Calculated properties

According to r²SCAN, orthorhombic ScTe2 in Immm (uniaxial strain ∥ [010]: +1%) has a longest distance from Sc to its first shell of neighbours of 3.213 Å and a mean transverse strain of -0.218 %.

At the r²SCAN level, orthorhombic GeSc2S2Te2 in Imm2 (uniaxial strain ∥ [010]: -0.75%) shows a longest distance from Sc to its first shell of neighbours of 2.978 Å and a mean transverse strain of 0.084 %.